First-principles data

Sc3AsTe3 (space group P21/m, no. 11); Boltzmann equation in the hybrid HSE06 (remark: without scattering by electrons); lattice thermal conductivity anisotropy ratio κ_max/κ_min at room temperature (BTE, HSE06) 2.04; lowest principal lattice thermal conductivity (LTC) at room temperature from an HSE06 phonon BTE calculation 2.63 W/(m K); Tr(κ_ph)/3 at room temperature at the HSE06 level 3.66 W/(m K)